Calculated properties

r2SCAN gives PtIrFeCr (Pmm2) (SL with (m, n) = (1, 1)) (remark: not the ground state) a mean distance from Pt to its 12 nearest neighbours of 2.735 Å.